Simulation summary

Formula & Space group & System & Functional & Remark & Result \\
\hline
RaSr$_{2}$S$_{3}$ & P$\bar{3}$m1 & - & HSE & - & computed lowest direct bandgap 3.59 eV; computed band gap with SOC 3.21 eV; computed lowest direct energy gap with spin–orbit effects 3.49 eV \\
Sc2Pt3Al9 & C2/c & - & r²SCAN & - & EFG tensor eigenvalue V$_{zz}$ for Sc -0.90 ×10²¹ V/m²; asymmetry parameter η of the Sc EFG tensor 0.29; Sc quadrupolar coupling constant C$_{Q}$ (absolute value) 4.76 MHz; highest nuclear quadrupole resonance frequency of scandium 1.01 MHz \\
ordered Hf$_{0.5}$Zr$_{0.5}$O$_{2}$ & Pc & La-Sr pair (La$_\text{Hf}$–Sr$_\text{Hf}$), chemically ordered alloy & HSE & the host may rearrange around La_Hf–Sr_Hf(+2); the host may rearrange around La_Hf–Sr_Hf(+1) & (+/2+) thermodynamic transition level above the valence band edge 0.46 eV; (+/2+) thermodynamic transition level below the conduction band edge 5.12 eV \\
defect chalcopyrite MnGa$_{2}$S$_{4}$ & - & (001) biaxial strain, ε = +3% & SevenNet-0 (machine-learned potential) & - & strain energy 5.365 meV per atom; mean in-plane stress σ$_{∥}$ (positive = tensile) 1.245 GPa \\
K$_{2}$ZrTiO$_{6}$ & Cm & +0.8% axial strain in the [100] direction & r²SCAN & doubtful & directionally averaged hole effective mass (harmonic mean) 4.693 m_e \\
BaZrO$_{3}$ & I4/mcm & Al-on-Zr substitution (Al$_\text{Zr}$) & r2SCAN with HSE06 band edges & - & (−/0) thermodynamic transition level above the valence band edge 0.93 eV; (−/0) thermodynamic transition level below the conduction band edge 3.77 eV \\
Pd(SeO$_{3}$)$_{2}$ & P2$_{1}$/c & - & r²SCAN & - & energy separation ΔE to the next valence band 0.13 eV \\
CaWN$_{3}$ & C2/m & - & HSE & - & computed band gap 1.44 eV \\